First-principles data

| Formula | Space group | Theory | Result |
|---|---|---|---|
| CrAsO4 | Pnma | r2SCAN+rVV10 | unit cell volume 264.7 Å³; number of atoms in the cell 24; volume per atom 11.03 Å³ |
| BaSrBiSbO6 | F-43m | r2SCAN | unit cell volume (40 atoms) 619.6 Å³; volume per atom 15.49 Å³ |
| BaAgZn2Ga | Imm2 | vdW-DF2 | unit cell volume (10 atoms) 264.8 Å³ |
| Al5PAs4 | R3m | PET-MAD-S 1.6 (machine-learned potential) | unit cell volume (hexagonal axes) 672.9 Å³; number of formula units Z 3 |
| hexagonal In1 Rh1 Zr1 | P6̄2m | r2SCAN | unit cell volume 169.3 Å³; number of formula units Z 3; volume per atom 18.81 Å³ |
| orthorhombic Li1 O6 Rb5 | Imm2 | r2SCAN | unit cell volume 502.4 Å³; number of atoms in the cell 24 |
| CsMgInAs2 | C2/m | r2SCAN+rVV10 | unit cell volume 638.4 Å³; number of formula units Z 4 |
| hexagonal Be1 Nd1 O3 Rb1 | P6₃/mmc | r2SCAN | unit cell volume (Z = 2) 188.9 Å³ |
| rhombohedral O6 Ti1 Y2 Zn1 | R3̄ | r2SCAN+D3(BJ)-ATM | unit cell volume (hexagonal axes) 343.8 Å³; number of formula units Z 3 |
| rhombohedral Hg4 Mg3 S5 Se2 | R3m | HSEsol | unit cell volume (hexagonal axes, 42 atoms) 1043 Å³ |
| tetragonal Si1 Ta1 V1 | I4/mmm | r2SCAN | unit cell volume 174.6 Å³; number of formula units Z 4 |
| monoclinic Bi2 Ca1 O4 | C2/m | LDA | unit cell volume (Z = 2) 228.4 Å³; volume per atom 16.31 Å³ |